Calculated properties

Formula & Space group & Theory & Remark & Result \\
\hline
Zn2SbAs & Pca21 & r2SCAN+rVV10 & - & cell volume V 344.2 Å³; number of atoms in the cell 16 \\
MgGdAg & P-62m & SevenNet-0 (machine-learned potential) & not the ground state & cell volume V 219.4 Å³; number of atoms in the cell 9; volume per atom 24.38 Å³ \\
ZrSi (zirconium monosilicide) & Cmcm & PBE & - & cell volume V (8 atoms) 165.4 Å³ \\
TiSiN$_2$O & Cm & PBE & - & cell volume V 266.5 Å³; number of atoms in the cell 20; volume per atom 13.32 Å³ \\
Ba$_2$MgP$_2$ & Ibam & r2SCAN+rVV10 & - & cell volume V 593.6 Å³; number of formula units Z 4 \\
Nd2Au3Sn6 & I4mm & r2SCAN & - & cell volume V (Z = 2) 555.5 Å³ \\
Mg$_2$ScSn$_3$ & Cmmm & PBEsol & - & cell volume V 269.8 Å³; number of atoms in the cell 12 \\
ScGa$_4$N$_5$ & Cmc2$_1$ & r2SCAN & - & cell volume V 478.4 Å³; number of formula units Z 4; volume per atom 11.96 Å³ \\
CsRh$_4$P$_3$ & P4/mmm & r2SCAN & - & cell volume V 153.0 Å³; number of atoms in the cell 8; volume per atom 19.13 Å³ \\
NaLi$_2$H$_3$ & Cmc2$_1$ & r2SCAN & - & cell volume V (Z = 4) 281.8 Å³; volume per atom 11.74 Å³ \\
alpha-quartz SiO2 & P3221 & SevenNet-0 (machine-learned potential) & - & cell volume V (9 atoms) 120.3 Å³ \\
WC-type niobium nitride & P$\bar{6}$m2 & optB88-vdW & - & cell volume V (2 atoms) 22.18 Å³ \\
Fe$_2$Ru$_9$Pd & P4/mmm & PET-OMat-S (machine-learned potential) & - & cell volume V 161.0 Å³; number of formula units Z 1 \\
NaSnF$_2$Br & P2$_1$/m & PET-MAD-S 1.6 (machine-learned potential) & - & cell volume V (10 atoms) 207.1 Å³ \\
Th$_4$Cm$_3$O$_{14}$ & C2/m & r2SCAN & - & cell volume V 588.8 Å³; number of atoms in the cell 42; volume per atom 14.02 Å³ \\
CsSc$_3$O$_5$ & R32 & r2SCAN & - & cell volume V (hexagonal axes, Z = 6) 767.3 Å³ \\
Ni$_4$CuSe$_8$ & F$\bar{4}$3m & r2SCAN & - & cell volume V 995.0 Å³; number of formula units Z 4 \\
Ta(TeO$_3$)$_2$Cl & R$\bar{3}$m & r2SCAN+rVV10 & - & cell volume V (hexagonal axes, 30 atoms) 513.6 Å³; volume per atom 17.12 Å³ \\
In2SSe2 & Cc & r2SCAN & - & cell volume V (20 atoms) 584.0 Å³; volume per atom 29.20 Å³ \\
Ca$_2$Pd$_3$Au$_4$ & Fmmm & r2SCAN & - & cell volume V (Z = 4) 680.8 Å³ \\
ZrW$_2$ & P6$_3$/mmc & EAM (force field) & - & cell volume V (12 atoms) 222.1 Å³ \\
sinhalite (MgAlO(BO$_3$)) & - & r2SCAN & - & cell volume V (28 atoms) 249.5 Å³ \\
MgRh$_2$In & Fm$\bar{3}$m & TM & - & cell volume V (16 atoms) 247.9 Å³ \\
TiAu$_2$Zn & P4/mmm & SevenNet-l3i5 (machine-learned potential) & - & cell volume V 66.79 Å³; number of formula units Z 1 \\
LaCuNiGe$_2$ & I$\bar{4}$m2 & PBEsol & - & cell volume V (10 atoms) 171.8 Å³ \\
BaCdPt & P4/nmm & PET-MAD-S 1.6 (machine-learned potential) & - & cell volume V (Z = 2) 164.2 Å³; volume per atom 27.37 Å³ \\
CoTeS & Pca2$_1$ & r2SCAN & - & cell volume V 213.5 Å³; number of formula units Z 4 \\
MnFe & P4/mmm & PET-OMat-S (machine-learned potential) & - & cell volume V 22.29 Å³; number of atoms in the cell 2 \\
PO2Cl & Pna21 & HSE06 & - & cell volume V 353.4 Å³; number of formula units Z 4; volume per atom 22.09 Å³ \\
Mg$_2$ZrAu$_2$Ga$_2$ & R$\bar{3}$m & r2SCAN & - & cell volume V (hexagonal axes, 21 atoms) 392.9 Å³ \\
TiAu2 & Cmcm & r2SCAN & - & cell volume V 201.7 Å³; number of atoms in the cell 12; volume per atom 16.81 Å³ \\
Hf2Ni3As3 & Pnma & r2SCAN & - & cell volume V 483.5 Å³; number of atoms in the cell 32 \\